* AgCa3Na2Sb3 [Amm2, orthorhombic]: hybrid DFT (HSE06) magnetic moment 0.00 μB/formula unit
* WHf3N6 [Cmc2_1, orthorhombic]: DFT (r2SCAN) total magnetic moment per formula unit 0.00 μB
* MnP2 [P6/mmm, hexagonal]: DFT (PBEsol) (remark: not the ground state) magnetic moment per formula unit 0.00 μB
* Mn5CoS4 [Pmm2, orthorhombic]: DFT (r2SCAN) (remark: the magnetic order is undecided) total spin moment 8.11 μB/formula unit
* In3TlSe4 [I422, tetragonal]: DFT (r2SCAN) total magnetic moment 0.00 μB/formula unit
* rhombohedral V2O3: DFT (LDA) (remark: other calculations of this phase find no net moment) total magnetic moment per formula unit 1.86 μB
* ThReAl [Imma]: r2SCAN+rVV10 total spin moment 0.00 μB/formula unit
* Pd4MgCs7I24 [Cm, monoclinic]: DFT (r2SCAN) (remark: the magnetic order is undecided) magnetic moment 0.42 μB per formula unit
* Ag2CoSnS4 [I-42m]: DFT (PBEsol) (remark: not the ground state) magnetic moment 2.85 μB/formula unit
* RhV [Cmmm, orthorhombic]: r2SCAN+rVV10 total spin moment 0.00 μB/formula unit
* FeF3 [P6_322, hexagonal]: hybrid DFT (HSE06) total magnetic moment 0.00 μB/formula unit
* WZr2Sc6C8 [C2/m, monoclinic]: DFT (r2SCAN) magnetic moment 0.00 μB/formula unit
* LuTaO4 [P2/c]: hybrid DFT (HSE06) net moment per formula unit 0.00 μB
* Mg4As2O [Fd-3m, cubic]: DFT (r2SCAN) (remark: the magnetic order is undecided) total spin moment 0.4 μB/formula unit
* SnBi24GeO40 [P23, cubic]: r2SCANh magnetic moment per formula unit 0.00 μB
* VThB4 [Cmmm, orthorhombic]: DFT (r2SCAN) net moment 0.00 μB/formula unit
* PdNi2Al [P4/mmm]: WC total magnetic moment per formula unit 0.45 μB
* 2-MnP4 [P-1, triclinic]: PBE+D3 total magnetic moment per formula unit 0.00 μB
* In2IrCo2Sc5 [P4/mbm, tetragonal]: DFT (r2SCAN) net moment per formula unit 0.00 μB
* InTiB [R-3m, rhombohedral]: DFT (r2SCAN) total magnetic moment per formula unit 0.00 μB
* SnAs2S [Pm]: r2SCAN+rVV10 total spin moment per formula unit 0.00 μB
* Hg3SiF6 [P2/m, monoclinic]: r2SCAN+rVV10 magnetic moment 0.00 μB/formula unit
* Nb2WVO8 [Cmm2]: DFT (PBEsol) (remark: not the ground state) total magnetic moment 2.31 μB/formula unit
* MgRb2GeBr6 [P-3m1, trigonal]: r2SCAN+rVV10 total moment μ_tot 0.00 μB per formula unit